mBJ gives LiMg4Sb3 (R-3m) a calculated mBJ band gap of 0.97 eV.

mBJ gives O3-NaScO2 (R-3m) a calculated mBJ band gap of 5.36 eV.